DFT results

Formula & Symmetry & System & Method & Remark & Result \\
\hline
Gd₂Cs₃Cl₉ & R3̄c, no. 167 & - & r2SCAN+rVV10 & - & energy above hull 1 meV/atom; cohesive energy 4.22 eV/atom; density 3.88 g/cm³ \\
ZnBa₂Se₃ & Pnma, no. 62 & - & r2SCAN+rVV10 & - & energy of formation -1.9 eV per atom \\
C9H7NO4Zn & C2/c & - & r2SCAN+rVV10 & - & rms displacement along one axis at 298 K (N) 0.099 Å; rms displacement along one axis at 298 K (H) 0.201 Å; rms displacement along one axis at 298 K (Zn) 0.107 Å; rms displacement along one axis at 298 K (C) 0.108 Å; rms displacement along one axis at 298 K (O) 0.120 Å \\
RuNiNb₆ & Pm3̄, no. 200 & - & DFT-r2SCAN & - & reflectance (450 nm) 65 %; reflectance (550 nm) 66 %; reflectance (633 nm) 68 %; reflectance (650 nm) 68 % \\
MoMn₂ & P6₃/mmc, no. 194 & - & SevenNet-0 (machine-learned potential) & without LO-TO splitting & top optical phonon 296 cm⁻¹ \\
GaRuY₄ & C2/c, no. 15 & - & DFT-r2SCAN & - & states at the Fermi level per eV per atom of its element (Y 4d) 0.88; states at the Fermi level per eV per atom of its element (Ru 4d) 0.32; states at the Fermi level per eV per atom of its element (Ga 4s) 0.025; states at the Fermi level per eV per atom of its element (Ga 4p) 0.46 \\
wurtzite-derived Mg₂PN₃ & - & +0.5% uniaxial deformation along [001] & MACE-MPA-0 (machine-learned potential) & - & energy relative to the unstrained cell 0.147 meV/atom; uniaxial stress, positive in tension 0.858 GPa \\
Pa₂N₃F & P4₂/mcm, no. 132 & neutral N vacancy & DFT-r2SCAN & - & change of the net moment by a vacancy 0.00 μB \\